| crystal | symmetry | system | theory | result |
|---|---|---|---|---|
| Cu2FeGeS4 | I-42m | at 300 K | r²SCAN | 50% thermal conductivity accumulation frequency 42 cm-1; 90% thermal conductivity accumulation frequency 75 cm-1 |
| europium hydride bromide | P4/nmm, no. 129 | temp. 300 K | r²SCAN | 50% thermal conductivity accumulation frequency 66 cm-1; 90% thermal conductivity accumulation frequency 106 cm-1 |
| MgMnSiO5 | P-1, no. 2 | temp. 300 K | r²SCAN+U | 50% thermal conductivity accumulation frequency 215 cm-1; 90% thermal conductivity accumulation frequency 551 cm-1 |
| sodium bifluoride | R-3m, no. 166 | temp. 300 K | r²SCAN | 90% thermal conductivity accumulation frequency 156 cm-1 |
| SrMg2(AsO4)2 | P-1 | at 300 K | r²SCAN | 50% thermal conductivity accumulation frequency 58 cm-1; 90% thermal conductivity accumulation frequency 154 cm-1 |
| ordered Ga0.75Al0.25P | P-43m, no. 215 | temp. 600 K | r²SCAN | 50% thermal conductivity accumulation frequency 63 cm-1; 90% thermal conductivity accumulation frequency 118 cm-1 |
| Na4Li5(BO3)3 | C2/c, no. 15 | temp. 300 K | r²SCAN | 50% thermal conductivity accumulation frequency 66 cm-1; 90% thermal conductivity accumulation frequency 213 cm-1 |
| SrGe2O5 | Cmce, no. 64 | temp. 600 K | r²SCAN | 50% thermal conductivity accumulation frequency 92 cm-1; 90% thermal conductivity accumulation frequency 515 cm-1 |
| Ba3Fe2RhO9 | P6_3mc, no. 186 | temp. 300 K | r²SCAN+U | 50% thermal conductivity accumulation frequency 54 cm-1; 90% thermal conductivity accumulation frequency 197 cm-1 |
| CdAlBiTe | R3m, no. 160 | temp. 600 K | r²SCAN+rVV10 | 50% thermal conductivity accumulation frequency 29 cm-1; 90% thermal conductivity accumulation frequency 66 cm-1 |
| Ba2TmInSe5 | Cmc2_1, no. 36 | temp. 300 K | r²SCAN+rVV10 | 50% thermal conductivity accumulation frequency 35 cm-1; 90% thermal conductivity accumulation frequency 89 cm-1 |
| MnFe2F6 | P4_2/mnm, no. 136 | temp. 300 K | r²SCAN+U | 50% thermal conductivity accumulation frequency 73 cm-1; 90% thermal conductivity accumulation frequency 187 cm-1 |
| ordered In0.125Al0.875N | Cm, no. 8 | temp. 600 K | r²SCAN | 50% thermal conductivity accumulation frequency 103 cm-1; 90% thermal conductivity accumulation frequency 362 cm-1 |
| La4N2S3 | C2/c, no. 15 | temp. 600 K | r²SCAN | 50% thermal conductivity accumulation frequency 39 cm-1; 90% thermal conductivity accumulation frequency 334 cm-1 |
| ThP2S6 | P42/m | at 300 K | r²SCAN+rVV10 | 50% thermal conductivity accumulation frequency 29 cm-1; 90% thermal conductivity accumulation frequency 66 cm-1 |
| Ti2Ni2AlSb | I-42d, no. 122 | temp. 300 K | r²SCAN | 50% thermal conductivity accumulation frequency 69 cm-1; 90% thermal conductivity accumulation frequency 171 cm-1 |
| Ca2MnGaS5 | Cmc2_1, no. 36 | temp. 300 K | r²SCAN | 50% thermal conductivity accumulation frequency 65 cm-1; 90% thermal conductivity accumulation frequency 163 cm-1 |
| Bi2MgMnO6 | R3, no. 146 | temp. 300 K | r²SCAN+U | 50% thermal conductivity accumulation frequency 45 cm-1; 90% thermal conductivity accumulation frequency 160 cm-1 |
| BaPdV2O8 | P-3 | at 600 K | r²SCAN | 50% thermal conductivity accumulation frequency 62 cm-1; 90% thermal conductivity accumulation frequency 514 cm-1 |
| Ca3Al2(SeO3)6 | R-3c, no. 167 | temp. 600 K | r²SCAN | 50% thermal conductivity accumulation frequency 51 cm-1; 90% thermal conductivity accumulation frequency 105 cm-1 |
| Mg3BiN | Pm-3m | at 600 K | r²SCAN | 50% thermal conductivity accumulation frequency 62 cm-1; 90% thermal conductivity accumulation frequency 295 cm-1 |
| LaGaOS2 | Pca21 | at 600 K | r²SCAN | 50% thermal conductivity accumulation frequency 50 cm-1; 90% thermal conductivity accumulation frequency 166 cm-1 |
| ottemannite Sn2S3 | Pnma | at 300 K | r²SCAN+rVV10 | 50% thermal conductivity accumulation frequency 43 cm-1; 90% thermal conductivity accumulation frequency 116 cm-1 |
| In7AlSb8 | F-43m | at 600 K | r²SCAN+rVV10 | 50% thermal conductivity accumulation frequency 26 cm-1; 90% thermal conductivity accumulation frequency 60 cm-1 |
| ordered Mg0.5Zn0.5SiO3 | C2/c, no. 15 | temp. 600 K | r²SCAN | 50% thermal conductivity accumulation frequency 80 cm-1; 90% thermal conductivity accumulation frequency 468 cm-1 |
| Na2PbO2 | Pbcn | at 300 K | r²SCAN | 50% thermal conductivity accumulation frequency 30 cm-1; 90% thermal conductivity accumulation frequency 209 cm-1 |
| Mn3Al9Si | P63/mmc | at 600 K | r²SCAN | 50% thermal conductivity accumulation frequency 96 cm-1; 90% thermal conductivity accumulation frequency 225 cm-1 |
| La3YFe4O12 | Pm, no. 6 | temp. 600 K | r²SCAN+U | 50% thermal conductivity accumulation frequency 55 cm-1; 90% thermal conductivity accumulation frequency 232 cm-1 |
| Cu2HgGeTeSe3 | Cm, no. 8 | temp. 300 K | r²SCAN+rVV10 | 50% thermal conductivity accumulation frequency 22 cm-1; 90% thermal conductivity accumulation frequency 91 cm-1 |
| CoPt3 | Pm-3m, no. 221 | temp. 600 K | r²SCAN | 50% thermal conductivity accumulation frequency 63 cm-1; 90% thermal conductivity accumulation frequency 140 cm-1 |
| Pd2GeO6 | C2/m | at 600 K | r²SCAN+rVV10 | 50% thermal conductivity accumulation frequency 104 cm-1; 90% thermal conductivity accumulation frequency 234 cm-1 |